## Hf$_{2}$TiCr$_{2}$Ge$_{3}$ (Cmcm, No. 63)
PBE results
remark: another spin order may be lower
net magnetisation per formula unit: 2.42 μ_B

## Hg3CdTe4 (P-43m)
HSEsol results
total spin moment per formula unit: 0.00 μB

## Eu$_{3}$(SeO$_{3}$)$_{2}$Cl$_{2}$ (C2, No. 5)
r²SCAN results
net moment per formula unit: 21.00 μB

## ZnInAlSe4 (I-4)
r²SCAN+rVV10 results
total magnetic moment per formula unit: 0.00 μB

## Eu$_{3}$Al$_{2}$P$_{4}$ (C2/c, No. 15)
r²SCAN results
net moment: 21.00 μB/formula unit

## BaMo$_{2}$As$_{2}$ (Immm, No. 71)
r²SCAN results
total magnetic moment: 0.00 μB/formula unit

## SiAs4Se8 (F-43m)
r²SCAN+rVV10 results
total magnetic moment: 0.00 μB/formula unit

## Cu$_{6}$CrMn$_{2}$F$_{18}$ (P$\bar{3}$m1, No. 164)
PBE+U results
remark: another spin order may be lower
net magnetisation per formula unit: 7.99 μ_B

## RbInTe$_{3}$ (P2$_{1}$/c, No. 14)
r²SCAN+rVV10 results
net moment: 0.00 μB/formula unit

## Ag$_{3}$SnTe$_{3}$ (P2$_{1}$/c, No. 14)
r²SCAN+rVV10 results
total spin moment: 0.00 μB/formula unit

## Ca5MnBr12 (C2/m)
r²SCAN+U+rVV10 results
magnetic moment: 5.00 μB per formula unit

## VPtS2Se2 (P3m1)
r²SCAN results
remark: another spin order may be lower
magnetic moment: 1.09 μB per formula unit